First-principles data

DFT (r2SCAN) gives AuSbTe [C2/m] a magnetic moment of 0.00 μB per formula unit.
DFT (r2SCAN) predicts that CdTi [P4/nmm, no. 129] has a total spin moment per formula unit of 0.00 μB.
DFT (r2SCAN) gives La4O27Ti2W7 [P321, no. 150] a magnetic moment per formula unit of 0.00 μB.
DFT (r2SCAN) predicts that HfN6Nb3 [P21/m, no. 11] has a M_tot of 0.00 μB per formula unit.
DFT (r2SCAN) predicts that Ca4Se7Y2 [P-1, no. 2] has a total spin moment of 0.00 μB/formula unit.
HSEsol gives As2CoLa [P4/nmm, no. 129] (remark: other calculations of this phase find no net moment) a magnetic moment per formula unit of 0.77 μB.
r2SCAN+rVV10 predicts that As2MgSr2 [Cmc21, no. 36] has a total magnetic moment per formula unit of 0.00 μ_B.
mTASK predicts that As2CuMg2O8 [P-1, no. 2] (remark: other calculations of this phase find no net moment) has a total spin moment of 1.00 μB/formula unit.
DFT (r2SCAN) gives BaCu4F16K2 [P422, no. 89] a total magnetic moment of 0.00 μB per formula unit.
DFT (r2SCAN) predicts that Ca16NiS15 [Im-3m, no. 229] has a net moment of 0.00 μB/formula unit.
DFT (PBE) predicts that CoMgZn3O5 [Imm2] (remark: another spin order may be lower) has a total magnetic moment of 3.00 μB per formula unit.
WC gives AlCo [P2/m, no. 10] a total spin moment of 0.35 μB/formula unit.
r2SCAN+rVV10 predicts that Br2K4Se [R-3m, no. 166] has a total spin moment per formula unit of 0.00 μB.
DFT (r2SCAN) predicts that Ca2Ga3Ni4Zn [P-4m2, no. 115] has a magnetic moment of 0.56 μB per formula unit.
rev-vdW-DF2 gives CuKSe3Th [Cmcm, no. 63] a magnetic moment per formula unit of 0.00 μB.
r2SCAN+rVV10 predicts that BeCs3I5 [I4/mcm, no. 140] has a magnetic moment of 0.00 μB/formula unit.
DFT (r2SCAN) predicts that Sr3Fe2TeO9 [P-3c1] has a magnetic moment of 0.00 μB/formula unit.
DFT (r2SCAN) predicts that LaNiRuB2 [I-4m2] has a magnetic moment of 0.00 μB per formula unit.
r2SCAN+U gives HgNi3O4 [P63/mmc, no. 194] a net magnetic moment of 0.00 μB/formula unit.
hybrid DFT (HSE06) predicts that As4MnRu [P2/m, no. 10] (remark: other calculations of this phase find no net moment) has a magnetic moment per formula unit of 2.37 μB.
DFT (r2SCAN) predicts that LiY6Ni2 [Immm] has a total spin moment per formula unit of 0.40 μB.
DFT (r2SCAN) predicts that AuIn5La6 [Immm, no. 71] has a total magnetic moment of 1.19 μB per formula unit.
r2SCAN+rVV10 predicts that La3N11Si6 [P4bm, no. 100] has a net moment of 0.00 μB/formula unit.
DFT (r2SCAN) gives Co6P [P4/mmm, no. 123] a total magnetic moment of 9.28 μB per formula unit.